[r²SCAN] intermetallic Mn2CoAl3 [C2/m]: unit cell volume = 155.8 Å³, number of atoms in the cell = 12
[PW91] cubic BaZrO3 [Pm-3m]: unit cell volume = 75.56 Å³, number of formula units Z = 1, volume per atom = 15.11 Å³
[GGA-PBEsol] La2S3 (lanthanum sulfide) [C2/m]: unit cell volume = 610.2 Å³, number of atoms in the cell = 20
[r²SCAN] Ni2Pd4Cu [P1]: unit cell volume (Z = 2) = 188.2 Å³
[r²SCAN] K2CuTaSe4 (potassium copper tantalum selenide) [Fddd]: unit cell volume = 1891 Å³, number of atoms in the cell = 64
[r2SCAN+rVV10] ordered Ba0.5Ca0.5Te [Fd-3m]: unit cell volume = 2387 Å³, number of atoms in the cell = 64
[r2SCAN+rVV10] La2CI2 [R-3m]: unit cell volume (hexagonal axes) = 472.7 Å³, number of atoms in the cell = 15
[r2SCAN+rVV10] Ba2HfS4 (barium hafnium sulfide) [I4/mmm]: unit cell volume (Z = 2) = 381.6 Å³
[GGA-PBEsol] Ba2DySbS6 [Fm-3m]: unit cell volume (Z = 4) = 1022 Å³
[GGA-PBE] MnAlSi (manganese aluminum silicide) [P4/nmm]: unit cell volume (Z = 2) = 73.44 Å³
[r²SCAN] Sc2MoMn [P4mm]: unit cell volume = 71.87 Å³, number of formula units Z = 1, volume per atom = 17.97 Å³
[GGA-PBEsol] SrSnF6 (strontium tin fluoride) [P312]: unit cell volume (Z = 1) = 137.5 Å³
[SevenNet-0 (machine-learned potential)] K2BaIrO4 (potassium barium iridium oxide) [I-4m2]: unit cell volume = 299.7 Å³, number of formula units Z = 2
[r²SCAN] intermetallic MgAu2Al2 [Pmmn]: unit cell volume (Z = 2) = 180.1 Å³, volume per atom = 18.01 Å³
[GGA-PBEsol] CaH2 (calcium hydride) [Fm-3m]: unit cell volume = 154.6 Å³, number of atoms in the cell = 12
[LDA] BiCuTeO [P4/nmm]: unit cell volume = 148.7 Å³, number of atoms in the cell = 8
[GGA-PBEsol] Li [Im-3m]: unit cell volume = 40.21 Å³, number of atoms in the cell = 2
[SCAN] B2 RhAl: unit cell volume (Z = 1) = 26.17 Å³
[r2SCAN+rVV10] MoCoPd3P5 [Pmn21]: unit cell volume = 1178 Å³, number of formula units Z = 8, volume per atom = 14.73 Å³
[LDA] KNa2Sb (potassium sodium antimonide) [Fm-3m]: unit cell volume = 424.4 Å³, number of formula units Z = 4
[GGA-PBEsol] Hf5C4O [R-3m]: unit cell volume (hexagonal axes, 30 atoms) = 365.0 Å³
[r²SCAN] intermetallic MgLaCuGa2 [I-4m2]: unit cell volume (10 atoms) = 204.3 Å³
[GGA-PBEsol] MnVRh10 [Imm2] (remark: not the ground state): unit cell volume = 319.2 Å³, number of formula units Z = 2
[PET-OMat-S+D3(BJ) (machine-learned potential)] orthorhombic ZnGeN2 [Pna21]: unit cell volume (Z = 4) = 183.6 Å³
[Stillinger-Weber (force field)] Hg6Se4TeS [Cm]: unit cell volume = 683.0 Å³, number of atoms in the cell = 24
[r²SCAN] HgZnSTe [P3m1]: unit cell volume = 108.4 Å³, number of atoms in the cell = 4, volume per atom = 27.11 Å³
[r2SCAN+rVV10] intermetallic TlPbBi [P63mc]: unit cell volume (6 atoms) = 182.4 Å³
[LDA] C40 TiSi2 [P6222]: unit cell volume = 121.7 Å³, number of atoms in the cell = 9
[r²SCAN] ScHf7B8C4 [R3m]: unit cell volume (hexagonal axes, 60 atoms) = 658.2 Å³, volume per atom = 10.97 Å³
[PET-OMAD-S (machine-learned potential)] Cu2GeSe3 [Cc]: unit cell volume (24 atoms) = 506.9 Å³
[r²SCAN] CeSn3S8 (cerium tin sulfide) [Pm-3m]: unit cell volume (12 atoms) = 271.2 Å³
[r²SCAN] MgZn3O4 (magnesium zinc oxide) [Pmn21]: unit cell volume = 189.0 Å³, number of formula units Z = 2, volume per atom = 11.81 Å³